We ran DFT-HSE06 on trigonal Ba3ScZr2O9 (P-3m1) and found that its calculated gap of one spin is 5.40 eV.
When triclinic Ca4Mn3SbO12 (P-1) is calculated with DFT-HSE06, the calculated gap of one spin is 3.75 eV.
When monoclinic Ba2YZrO6 (C2/m) is calculated with DFT-HSE06, the calculated gap of one spin is 5.85 eV.
We ran DFT-HSE06 on cubic DyCu3Mn4O12 (Im-3) (remark: 4f levels left out) and found that its calculated gap of one spin is 3.35 eV.
When rhombohedral Cs2CuU3O12 (R-3m) is calculated with DFT-HSE06, the calculated gap of one spin is 3.71 eV.
When monoclinic Rb2CaCu3F12 (C2/m) is calculated with DFT-HSE06, the calculated gap of one spin is 2.12 eV.
When trigonal TlAm2Cl6 (P-31m) is calculated with DFT-HSE06, the calculated gap of one spin is 5.51 eV.
When monoclinic Cr3O(PO4)3 (P2_1/m) is calculated with DFT-HSE06, the calculated gap of one spin is 4.45 eV.
We ran DFT-HSE06 on cubic Ba2PdScO6 (Fm-3m) and found that its calculated gap of one spin is 3.34 eV.
We ran DFT-HSE06 on Li3Pu3VS8 (R-3m) and found that its calculated gap of one spin is 3.11 eV.